First-principles data

Within GGA-PBEsol, hexagonal CsEuTe₂ (No. 194) is found to have a unit cell volume (8 atoms) of 319.6 Å³. Within PET-MAD-S 1.6+D3(BJ) (machine-learned potential), monoclinic ZrSn₂S₄Se₂ (No. 12) is found to have a unit cell volume of 431.9 Å³ and a number of formula units Z of 2.